DFT results

Formula	Symmetry	Case	Method	Remark	Single-grain lattice thermal conductivity κl (a axis, 100 nm grain) [W/mK]	Lattice thermal conductivity κL of an individual 100 nm crystallite along the b axis [W/mK]	Lattice thermal conductivity along the c axis within a single 100 nm grain [W/mK]
SnBa2Te2S2	P21/m	temperature: 600 K	r2SCAN+rVV10	-	0.34	0.39	0.40
ScCoSr2PO3	P4/nmm	temperature: 300 K	r²SCAN	metallic, and in good metals electrons carry most of the heat; the lattice part leaves out scattering by electrons, so may be too high	2.8	2.8	0.97
Ti2CuO5	C2/c	temperature: 300 K	r²SCAN	-	3.9	3.9	5.5
BiCeOS2	P4/nmm	temperature: 300 K	r2SCAN+rVV10	metallic, and in good metals electrons carry most of the heat; the lattice part leaves out scattering by electrons, so may be too high	4.0	4.0	0.54
Ag3Bi3MnSe8	R-3m	at 300 K	r2SCAN+rVV10	metallic, and in good metals electrons carry most of the heat; the lattice part leaves out scattering by electrons, so may be too high	0.89	0.89	0.64
Y2VO8As	I-4m2	temperature: 600 K	r²SCAN	-	3.4	3.4	4.9
NaSr3RuO6	R-3c	at 600 K	r²SCAN	-	2.1	2.1	2.2
Ga2BaSe2S2	Cccm	temperature: 600 K	r2SCAN+rVV10	-	2.2	0.93	0.77